r2SCAN run on Lu2I5Cl (C2) finished: cell volume = 1731 Å³, number of formula units Z = 4, volume per atom = 54.08 Å³
EAM (force field) run on W3Ni2Al3 (P-62m) finished: unit cell volume = 126.5 Å³, number of atoms in the cell = 8
r2SCAN run on Pb2ZrTiO6 (P4mm) finished: volume of the unit cell = 137.9 Å³, number of atoms in the cell = 10
r2SCAN+U run on Ba2Cu3O4Cl2 (I4/mmm) finished: volume of the unit cell (22 atoms) = 426.1 Å³